Simulation summary

Q: What does r²SCAN+rVV10 give for HgCd3TeS3 (space group Cm)?
A: The cell volume V (16 atoms) is 436.8 Å³.